* (110)-oriented α-tungsten monoboride surface (space group I41/amd), 4.4 Å film: PBEsol E_surf 2.79 J/m2
* Ga5NP3As (space group Imm2), (100) surface, 3.8 Å film: LDA (remark: doubtful: it includes the strain energy of another functional's geometry) E_surf 0.73 J/m2
* (100)-oriented tetragonal LaIr2As2 surface (space group P4/nmm), 6.5 Å film: PW91 (remark: doubtful: it includes the strain energy of another functional's geometry) E_surf 1.00 J/m2
* (11-20)-oriented O3-type sodium thiochromite surface, 5.3 Å film: PBEsol E_surf 0.84 J/m2
* (110)-oriented wurtzite-derived beryllium silicon nitride surface: r²SCAN+rVV10 (remark: may be polar) E_surf 2.97 J/m2
* Sc4AlInN6 (space group C2/m), (010) surface, 4.7 Å film: PBEsol E_surf 3.07 J/m2
* (210)-oriented rutile-type ruthenium oxide surface: PBE E_surf 1.32 J/m2
* CsLa5H5S4 (space group R3m), (0001) surface, another cut: r2SCAN E_surf 0.85 J/m2
* (001)-oriented FeB-type titanium monosilicide surface (space group Pnma), 7.4 Å film: PBEsol E_surf 2.71 J/m2
* (10-11)-oriented rhombohedral Ba6Sr2Pt3P3 surface (space group R3): r2SCAN E_surf 0.59 J/m2
* (010)-oriented orthorhombic WMoSi4 surface (space group Cmmm), 15.7 Å film: PET-MAD-S 1.6 (machine-learned potential) E_surf 2.11 J/m2
* (100)-oriented orthorhombic HfNF surface (space group Pmn21), 6.6 Å film: PBEsol (remark: doubtful: it includes the strain energy of another functional's geometry) E_surf 1.67 J/m2
* (10-11)-oriented hexagonal BaCuP surface (space group P63/mmc): PBE E_surf 0.73 J/m2
* (10-12)-oriented hexagonal CaCuP surface (space group P63/mmc): r²SCAN+rVV10 E_surf 1.17 J/m2
* (001)-oriented gamma-lithium metaaluminate surface, 4.7 Å film: rigid-ion Morse (force field) E_surf 2.00 J/m2
* Ga3AsTe2 (space group P63/mcm), (0001) surface: r2SCAN E_surf 0.01 J/m2